Simulation summary

MnGa4 in #229 by HSEsol => unit-cell volume 173.4 Å³, number of formula units Z 2
SiGeN2 in #31 by r2SCAN+D3(BJ) => unit-cell volume 107.5 Å³, number of formula units Z 2
vacancy-ordered double perovskite rubidium hexachloropalladate by PBEsol => unit-cell volume 944.8 Å³, number of formula units Z 4
MoVC in #156 by optB86b-vdW => unit-cell volume (Z = 1) 34.79 Å³
aluminium sulphide in #164 by PET-OMat-S+D3(BJ) (machine-learned potential) => unit-cell volume (Z = 1) 90.28 Å³, volume per atom 18.05 Å³
VMo in #221 by mBEEF => unit-cell volume (Z = 1) 28.30 Å³
FeCoAu2 in #99 by r2SCAN => unit-cell volume (56 atoms) 811.4 Å³, volume per atom 14.49 Å³
BaScPt2Zn in #119 by r2SCAN => unit-cell volume (10 atoms) 222.8 Å³
K2Ra2V3F12 in I4/mmm by r2SCAN+rVV10 => unit-cell volume (Z = 2) 565.1 Å³
rocksalt silver(I) bromide in #225 by r2SCAN => unit-cell volume 193.4 Å³, number of formula units Z 4
Ni3Cu3Te in #38 by r2SCAN => unit-cell volume (56 atoms) 738.6 Å³
TaRuRhCu in #47 by PBEsol => unit-cell volume (Z = 1) 55.24 Å³, volume per atom 13.81 Å³
CaLaInSn in #38 by LDA => unit-cell volume (Z = 2) 237.3 Å³, volume per atom 29.67 Å³
barium aluminum tantalate in #225 by r2SCAN+rVV10 => unit-cell volume 502.5 Å³, number of atoms in the cell 40
MgY2GeS6 in #187 by PBE => unit-cell volume 237.1 Å³, number of formula units Z 1
MgScV2N in P4/mmm by HSE06 => unit-cell volume 70.03 Å³, number of formula units Z 1
BaMg3Cd2 in #191 by PBEsol => unit-cell volume (6 atoms) 160.3 Å³
LaNiAl in P-62m by r2SCAN => unit-cell volume (Z = 3) 180.3 Å³, volume per atom 20.03 Å³
Ag4TeSe in P4mm by r2SCAN+D3(BJ) => unit-cell volume 149.2 Å³, number of atoms in the cell 6
Sn5Se7 in #11 by r2SCAN => unit-cell volume 783.4 Å³, number of formula units Z 2, volume per atom 32.64 Å³
SrBaAgBi in #216 by r2SCAN => unit-cell volume 557.7 Å³, number of formula units Z 4
HfTeH2 in #123 by PET-MAD-S 1.6 (machine-learned potential) => unit-cell volume 84.42 Å³, number of formula units Z 1
Mo2Ga in #164 by r2SCAN => unit-cell volume (3 atoms) 45.93 Å³, volume per atom 15.31 Å³
SrPtZn in #129 by PET-MAD-S 1.6 (machine-learned potential) => unit-cell volume 137.9 Å³, number of formula units Z 2